formula & theory & valence-band deformation potential [eV] \\
\hline
CaAl2Si2-type As2BaCd2 & strained cells' levels (r2SCAN, without spin-orbit coupling) & 1.9 \\